Computed values

Task: estimate the r²SCAN result for Zn<sub>2</sub>SiSe<sub>4</sub> [I-42d].
Answer: hole mass (harmonic mean over directions) 1.269 m_e

Q: What does r²SCAN give for the 99Ru Mössbauer parameters of RuFeV<sub>2</sub> [P4/mmm]?
A: The isomer shift against Ru metal (Ru) is 0.14 mm/s, the quadrupole coupling (Ru) is 0.04 mm/s, the field gradient Vzz (Ru) is 0.54 ×10²¹ V/m² and the field gradient's asymmetry (Ru) is 0.00.

Q: What does HSE give for Be<sub>2</sub>C<sub>3</sub> [Pnnm] (uniaxial [010] strain of +1.2%)?
A: The theoretical band gap is 1.76 eV.

Q: What does r²SCAN give for F on O's site next to N on O's site in anatase TiO2 [I41/amd] (remark: F_O–N_O(+6) has rearranged away from the named sites; F_O–N_O(+6) may not be converged)?
A: The transition level above valence band (+6/0) is 1.26 eV.

Task: estimate the r2SCAN's bands fitted to HSE06's (with spin-orbit coupling) result for Sn<sub>2</sub>K<sub>4</sub>Sb<sub>2</sub>BrCl [R3m] (temperature: 600, bands: hse06, carriers: electrons, doping: 19).
Answer: band gap of the bands used, in HSE06 with spin-orbit coupling 1.53 eV

Q: What does HSE give for a statistically disordered mixed crystal of Y<sub>1.5</sub>Lu<sub>0.5</sub>O<sub>3</sub> [Ia-3]?
A: The theoretical band gap with spin-orbit coupling is 5.39 eV, the theoretical least direct gap is 5.62 eV, the theoretical gap bowing is 0.22 eV and the bowing with spin-orbit coupling is 0.81 eV.

Q: What does HISS give for the point defect In<sub>Tl</sub> in NbTlBa<sub>2</sub>O<sub>6</sub> [I4/m] (site fraction 1/4)?
A: The theoretical widest gap near the Fermi level is 4.689 eV and the theoretical gap between filled and empty levels is 4.689 eV.

Q: What does r²SCAN give for PdCuTeO<sub>6</sub> [C2/c] (T = 600 K)?
A: The lattice thermal conductivity (a) is 5.7 W/(m K), the lattice thermal conductivity (b) is 6.2 W/(m K) and the lattice thermal conductivity (c) is 2.9 W/(m K).

Q: What does r2SCAN with independent particles and HSE06's gap give for SnSrGeO<sub>5</sub> [C2/c]?
A: The Abbe number is 44.6, the spread of the onset of absorption between polarisations is 0.26 eV, the electronic permittivity by independent particles is 3.23, the limiting solar efficiency of a film 500 nm thick is 0.0 % and the absorption coefficient at 589 nm is 0.00 per μm.

Task: estimate the r²SCAN result for CaBa<sub>3</sub>GeN<sub>4</sub> [Cc].
Answer: formation energy -0.79 eV/atom

Q: What does HSE give for RhPd<sub>3</sub>La<sub>4</sub> [P-1] ((001)-plane biaxial strain: +2%)?
A: The density of states within about 0.4 eV of the Fermi level is 0.576 states/eV per atom, the energy relative to the unstrained cell is 5.718 meV/atom and the mean in-plane stress, positive in tension is 1.750 GPa.

Task: estimate the r²SCAN result for Pd7Ga2Sn [I4/mmm].
Answer: states at Fermi level with spin-orbit coupling 0.24 per eV per atom